First-principles data

Within hybrid DFT (HSE06), Ba3BiN [P63/mmc] is found to have a theoretical least direct gap of 1.41 eV.
Within r2SCAN+rVV10, a chlorine-for-oxygen substitution in a sheet of NiO₂ (substituted fraction x = 1/24) (remark: doubtful: differences from other cells or methods may come from unequal k-meshes, smearings or other settings) is found to have a theoretical widest gap near the Fermi level of 1.209 eV and a theoretical gap between filled and empty levels of 0.000 eV.
Within DFT (r2SCAN), the (101) surface of MnAl2 [C2/c] is found to have a surface energy of 1.23 J/m2.
Within DFT (r2SCAN), HfCo₂Pd [P4/mmm] is found to have an interband ε2 (3 eV) of 23 and an interband ε2 (5 eV) of 7.3.
Within r2SCAN+rVV10, amorphous Ti38Ba31Nb31 oxide (remark: a learned potential made the glass) is found to have a density of 4.59 g/cm³.
C₂₈H₂₂O₂S₄ [P2₁/c] (at 1 GPa) was studied in r2SCAN+D3(BJ), where its lowest optical phonon at the zone centre (negative if imaginary) equals 17.20 cm⁻¹.
Within r2SCAN+U+rVV10, CsMn₂PdBr₈ [P1̄] is found to have a field gradient Vzz (Cs) of 2.44 ×10²¹ V/m², a field gradient's asymmetry (Cs) of 0.71, a quadrupole coupling size (Cs) of 0.202 MHz, a highest NQR line (Cs) of 0.041 MHz, a field gradient Vzz (Mn) of -2.30 ×10²¹ V/m² and a field gradient's asymmetry (Mn) of 0.59.
Within TM, TiCu₂ [Cmcm] is found to have a volume of 12.9 Å³/atom.
Sr₂Y₂Ge₂O [I4/mmm] was studied in DFT (r2SCAN), where its wavelength (dip in reflectance) equals 570 nm and its reflectance (dip in reflectance) equals 33 %.
Within r2SCAN with HSE06 band edges, an oxygen vacancy in RbYO₂ [R3̄m] (remark: further charges may be stable) is found to have an emission width at 300 K (hole capture at charge +1) of 0.55 eV.
Within DFT (r2SCAN), Hf7ZrO16 [P-1] is found to have a bulk over shear modulus of 2.00, a longitudinal sound speed of 5.96 km/s, a transverse sound speed of 3.27 km/s, a mean sound speed of 3.64 km/s, a Debye temperature of 479 K and a minimum lattice thermal conductivity of 1.4 W/(m K).
S 2p3/2 in Sc₂S₃ [Fddd] was studied in hybrid DFT (HSE06), where its binding energy from the valence band top equals 159.82 eV.
Na₂CdBr₂Cl₂ [Cmmm] was studied in hybrid DFT (HSE06), where its theoretical band gap equals 4.38 eV.
Within DFT (r2SCAN), Ho₄B₆O₁₅ [C2/c] (remark: 4f levels left out) is found to have an energy above hull of 32 meV/atom and a density of 6.83 g/cm³.
TeSe₅ [C2] (300 K) was studied in r2SCAN+rVV10, where its median speed (heat carriers along the best direction) equals 1.5 km/s and its median lifetime (heat carriers along the best direction) equals 8.6 ps.
Ba₃Pd₂Bi₃ [Cmcm] was studied in r2SCAN+rVV10, where its formation energy equals -0.89 eV/atom.
LaMoO₄Cl [C2/m] was studied in hybrid DFT (HSE06), where its theoretical band gap equals 4.14 eV.
Sr3HgIn [Cmcm] was studied in DFT (r2SCAN), where its reflectance (450 nm) equals 56 %, its reflectance (550 nm) equals 58 %, its reflectance (633 nm) equals 66 % and its reflectance (650 nm) equals 66 %.
CsKCdPb [Ama2] was studied in DFT-PBEsol, where its volume equals 41.8 Å³/atom.
Within r2SCAN with HSE06 band edges, HfO₂ covered by crystalline V₃AlN₄ (remark: a learned potential made the glass; doubtful) is found to have a hole barrier of 3.967 eV.
W₂Pt₄Ni₃ [C2/m] (uniaxially strained by +1.2% along [100]) was studied in DFT-PBEsol, where its density of states within about 0.2 eV of the Fermi level equals 0.469 states/eV per atom, its energy relative to the unstrained cell equals 1.738 meV/atom and its uniaxial stress, positive in tension equals 3.414 GPa.
Sr₂ZnBiAs [P2₁/m] was studied in r2SCAN+rVV10, where its elastic constant (C44) equals 25.1 GPa, its elastic constant (C55) equals 10.8 GPa, its elastic constant (C66) equals 21.8 GPa, its elastic constant (C15) equals 7.2 GPa, its elastic constant (C25) equals -1.3 GPa and its elastic constant (C35) equals 0.0 GPa.
C₁₆H₂₄Br₄CuN₂ [C2] (fixed C₁₆H₂₄Cl₄CuN₂ cell) was studied in DFT (r2SCAN), where its net magnetic moment equals 0.02 μB/atom.
Experimentally, La2Co14B (phase not stated) has a saturation moment per atom of 1.16 μB (4.2 K, magnetization curves). La₂Co₁₄B [P4₂/mnm] was studied in DFT (r2SCAN), where its net magnetic moment equals 1.31 μB/atom.
As measured, La2SiO5 (P21/c) has an optical gap of 4.94 eV (undoped, indirect-allowed Tauc plot, diffuse reflectance). Within hybrid DFT (HSE06), monoclinic La₂SiO₅ is found to have a theoretical least direct gap of 6.27 eV, a theoretical band gap with spin-orbit coupling of 6.20 eV, a density of 5.45 g/cm³ and an energy above competing phases of -35 meV/atom.
Within r2SCAN+rVV10, Sn₅Te₆ [C2/m] is found to have a nearest neighbours (Sn–Te) of 3.05 Å.
the interface between TiPdGe and CdTe (110) was studied in r2SCAN with HSE06 band edges (remark: this method failed its lab check), where its electron barrier equals 0.13 eV and its hole barrier equals 1.11 eV.
Within DFT (r2SCAN), Sc₂GaGe [P2₁/m] is found to have an elastic constant (C11) of 193 GPa, an elastic constant (C12) of 38.0 GPa, an elastic constant (C13) of 50.0 GPa, an elastic constant (C22) of 182 GPa, an elastic constant (C23) of 58.3 GPa and an elastic constant (C33) of 156 GPa.
RuW₃Ni₂Co₂Al₈ [Fmmm] was studied in DFT (LDA) (remark: doubtful: it includes the strain energy of another functional's geometry), where its formation energy equals -0.32 eV/atom.
Within r2SCAN+U+rVV10, Cs₂NaVCl₆ [Fm3̄m] is found to have a field gradient's asymmetry (V) of 0.00, a quadrupole coupling size (V) of 9.26 MHz, a highest NQR line (V) of 1.98 MHz, a field gradient Vzz (Cl) of 9.68 ×10²¹ V/m², a field gradient's asymmetry (Cl) of 0.21 and a quadrupole coupling size (Cl) of 19.1 MHz.
Rb₃Bi₂PaO₉ [P3̄m1] was studied in hybrid DFT (HSE06), where its theoretical band gap equals 0.93 eV.
YbTcSi₂O₇ [C2] was studied in DFT (r2SCAN), where its sizes of spin moments (with spin-orbit coupling, Yb) equals 0.45 μB and its sizes of spin moments (with spin-orbit coupling, Tc) equals 1.43 μB.